Calculated properties

r2SCAN meta-GGA run on Pt3NiCuAl7 (space group Amm2), neutral Al vacancy (site 3 of 5), 24-atom cell finished: avg. 1NN radial relaxation around the defect (+ outward, − inward) = -0.077 Å, displacement d_max of the most displaced host atom = 0.107 Å
r2SCAN meta-GGA run on Hf5Sb3 (space group #69), neutral Hf vacancy (4-fold site), cell size N_atoms = 32 finished: avg. 1NN radial relaxation around the defect (+ outward, − inward) = -0.175 Å, displacement d_max of the most displaced host atom = 0.181 Å
r2SCAN meta-GGA run on LaIrCoSi2 (space group I-4m2), neutral Si vacancy, 25-atom cell finished: avg. 1NN radial relaxation around the defect (+ outward, − inward) = 0.045 Å, displacement d_max of the most displaced host atom = 0.143 Å
r2SCAN meta-GGA run on AgPd7 (space group #225), neutral Pd vacancy (next to 2 Ag and 10 Pd), cell size N_atoms = 32 finished: avg. 1NN radial relaxation around the defect (+ outward, − inward) = -0.042 Å, displacement d_max of the most displaced host atom = 0.075 Å